crystal, space group, theory, volume of the conventional unit cell [Å³], number of formula units Z, volume per atom [Å³]
NiZrSi2, Pmn21, PBEsol, 112.3, 2, 14.03